Compound  Space group  Theory  Remark  Result
SSeTa  P3m1  r2SCAN+D4  -  magnetic moment per formula unit 0.00 μB
Cu$_{3}$Pd  I4/mmm  r²SCAN  -  magnetic moment 0.00 μB/formula unit
B$_{2}$SbTi$_{5}$  I4/mcm  r²SCAN  -  net moment per formula unit 2.43 μB
AgInMnZn  P4mm  LDA  doubtful: it relaxed to a cell whose proportions differ from the given one's by over 8%; another spin order may be lower  magnetic moment 2.26 μB per formula unit
GaOsTi  P6$_{3}$/mmc  PBE  -  net magnetic moment 0.00 μB per formula unit
1T-HfS2  P-3m1  r2SCAN+D4  -  net moment per formula unit 0.00 μB
Rh$_{2}$ScSn$_{2}$  Pmmn  r²SCAN  -  net moment 0.00 μB/formula unit
CaK$_{2}$Se$_{4}$Zr  P2/c  r2SCAN+rVV10  -  net moment 0.00 μB/formula unit